Computed values

1. 2H delafossite CuGaO2, positive charge carriers (holes): HSE06 + SOC thermoelectric power (TEP) at 600 K with doping of 1e+18 per cubic centimetre 866 uV/K, thermoelectric power (TEP) at 600 K with doping of 1e+19 per cubic centimetre 668 uV/K, thermoelectric power (TEP) at 600 K with doping of 1e+20 per cubic centimetre 469 uV/K, thermoelectric power (TEP) at 600 K with doping of 1e+21 per cubic centimetre 268 uV/K
2. CuGa5Te8 (#111): r2SCAN+rVV10 bulk modulus K 39 GPa